First-principles data

We ran r2SCAN+D3(BJ) on CdI2-type SnSe2 and found that its conventional cell volume (Z = 1) is 78.86 Å³ and its volume per atom is 26.29 Å³.

We ran PBEsol on In2AlPAs2 (space group I-4m2) and found that its unit cell volume (Z = 2) is 304.7 Å³.

We ran r2SCAN-L on YbAs (space group Fm-3m) and found that its unit cell volume (Z = 4) is 194.8 Å³.

We ran mBEEF on ScYF6 (space group Fm-3m) and found that its unit-cell volume is 597.2 Å³ and its number of formula units Z is 4.

We ran LAK on zinc-blende InP (space group F-43m) and found that its volume of the unit cell (8 atoms) is 213.5 Å³.

We ran r2SCAN+rVV10 on V5K3O14 (space group P31m) and found that its cell volume V is 315.3 Å³ and its number of formula units Z is 1.

When AlNb3Hf2GeSi2 (space group Pnma) is calculated with r2SCAN, the volume of the unit cell is 611.6 Å³ and the number of atoms in the cell is 36.

When Al2PAs (space group R3m) is calculated with PW91, the unit cell volume (hexagonal axes) is 265.7 Å³, the number of formula units Z is 3 and the volume per atom is 22.14 Å³.

When Cd8S6TeSe (space group Pm) is calculated with Stillinger-Weber (force field), the volume of the unit cell (16 atoms) is 419.5 Å³.

We ran HSE12 on Na2KAs (space group Fm-3m) and found that its volume of the conventional unit cell (16 atoms) is 395.0 Å³.

When MoRuPdO6 (space group P1) is calculated with r2SCAN, the unit-cell volume (72 atoms) is 827.3 Å³.

We ran r2SCAN on Zr2MoMg (space group P4/mmm) and found that its unit cell volume (4 atoms) is 82.50 Å³.

We ran r2SCAN on PdNb6Ta (space group Pm-3) and found that its cell volume V (8 atoms) is 143.0 Å³.

When GaO (space group Imm2) is calculated with r2SCAN, the conventional cell volume is 122.3 Å³ and the number of formula units Z is 4.

When RbTlW2O8 (space group P-3m1) is calculated with r2SCAN, the unit cell volume is 234.8 Å³ and the number of formula units Z is 1.

When CuCaSrN (space group Cmcm) is calculated with HSE06, the volume of the unit cell (16 atoms) is 346.4 Å³.